Calculated properties

Compound  Symmetry  System  Functional  Result
TaWB  Cmcm, orthorhombic  -  r²SCAN  interband ε2 (3 eV) 18; interband ε2 (5 eV) 16
Rb3NpF8  I4/mmm  -  r²SCAN+U  nearest neighbours (Np–F) 2.19 Å; nearest neighbours (Rb–F) 2.83 Å
Ba$_{2}$In$_{2}$O$_{5}$ (barium indium oxide)  Ima2, orthorhombic  +1% biaxial strain in the (001) plane, other dimensions held  PET-OMat-S (machine-learned potential)  energy relative to the unstrained cell 2.313 meV/atom; mean in-plane stress, positive in tension 2.040 GPa
HfFe$_{4}$Al$_{8}$  I4/mmm, tetragonal  -  r²SCAN  net magnetic moment 0.48 μB per atom
TiPd3Pt4  I4/mmm  -  r²SCAN  nearest neighbours (Pd–Pt) 2.72 Å; nearest neighbours (Ti–Pt) 2.72 Å; nearest neighbours (Pd–Pd) 2.77 Å
Ba$_{2}$Au$_{4}$ZnSn$_{3}$  P$\bar{4}$m2, tetragonal  -  r²SCAN  mean Bader basin volume (Ba) 26.9 Å³; mean Bader basin volume (Au) 27.9 Å³; mean Bader basin volume (Zn) 17.4 Å³; mean Bader basin volume (Sn) 23.8 Å³
Ba$_{8}$RhPd$_{2}$Pt  Cmmm, orthorhombic  -  r²SCAN  mean Bader basin volume (Ba) 41.6 Å³; mean Bader basin volume (Rh) 46.9 Å³; mean Bader basin volume (Pd) 47.8 Å³; mean Bader basin volume (Pt) 47.5 Å³
GaTe (gallium monotelluride)  R$\bar{3}$m, rhombohedral  -  r²SCAN+rVV10  electron mass (in the ab plane) 0.24 m_e; electron mass (along c) 0.26 m_e
Mg14GaBi  P-6m2  -  r²SCAN  field gradient Vzz (Bi) 18.6 ×10²¹ V/m²; field gradient's asymmetry (Bi) 0.00; quadrupole coupling size (Bi) 190 MHz; highest NQR line (Bi) 31.6 MHz
Ba$_{2}$AlSi$_{3}$  Imm2, orthorhombic  on the lattice of Ca2AlSi3  HISS  density of states within about 0.2 eV of the Fermi level 0.313 states/eV per atom
Ti$_{2}$Pd$_{2}$Pt  Cmcm, orthorhombic  -  r²SCAN  permittivity at 633 nm (ε1) 13; permittivity at 633 nm (ε2) 20
KLaTe2  R-3m  Mg on La's site, in the growth that favours it most  r²SCAN+rVV10 with HSE06 band edges  formation energy with Fermi level at valence band top (charge +1) 0.97 eV; formation energy with Fermi level at valence band top (charge 0) 1.08 eV; formation energy with Fermi level at valence band top (charge -1) 1.63 eV
Sc$_{4}$PtGa$_{12}$  Im$\bar{3}$m, cubic  -  r²SCAN  interband ε2 (0.5 eV) 116; interband ε2 (0.75 eV) 69; interband ε2 (1 eV) 51; interband ε2 (1.25 eV) 50; interband ε2 (1.5 eV) 37; interband ε2 (2 eV) 24
BaGeB$_{2}$S$_{6}$  P1, triclinic  -  r²SCAN  elastic constant (C44) 24.9 GPa; elastic constant (C55) 40.3 GPa; elastic constant (C66) 17.4 GPa; elastic constant (C14) 0.2 GPa; elastic constant (C15) 1.0 GPa; elastic constant (C16) -2.5 GPa
La$_{2}$Co$_{3}$RuSi$_{4}$  P$\bar{4}$m2, tetragonal  -  r²SCAN  field gradient Vzz (La) -10.4 ×10²¹ V/m²; field gradient's asymmetry (La) 0.18; quadrupole coupling size (La) 52.0 MHz; highest NQR line (La) 11.1 MHz; field gradient Vzz (Ru) 2.10 ×10²¹ V/m²; field gradient's asymmetry (Ru) 0.00
Pd₆RhCr  P4/mmm  -  r²SCAN  shear modulus 67.5 GPa; Young's modulus 180 GPa; Poisson ratio 0.33; density 11.2 g/cm³; hydrostatic bulk modulus 181 GPa; universal anisotropy index 1.0